DFT results

| formula | space group | theory | result |
|---|---|---|---|
| O9 Si3 Sn1 Sr1 | P-6c2, No. 188 | r²SCAN | single-axis rms displacement u_rms (Sr, 0 K) 0.046 Å; single-axis rms displacement u_rms (Sn, 0 K) 0.031 Å; single-axis rms displacement u_rms (Si, 0 K) 0.040 Å; single-axis rms displacement u_rms (O, 0 K) 0.057 Å |
| rhombohedral RbTmS2(10-14) on top of tetragonal AlInP2(100) [zincblende (110)] | - | r2SCAN+rVV10 | work of separation W_sep 0.79 J/m²; shortest nearest-neighbour distance across the interface 2.33 Å; potential step due to the interface dipole -1.82 eV |